{"compound": "monoclinic Ti2O(PO4)2", "space_group": "C2/m, #12", "method": "r2SCAN meta-GGA", "avg. Bader charge (Ti) [e]": 2.43, "avg. Bader charge (P) [e]": 3.91, "avg. Bader charge (O) [e]": -1.41}